Computed values

Formula, Symmetry, Theory, Remark, Alloy formation enthalpy from the P4/nmm parent compounds SrRuP and CaRuP [meV atom⁻¹]
Sr3CaRu4P4, I4mm, r²SCAN, doubtful: the cell and its end members may not have kept one structure, -0.302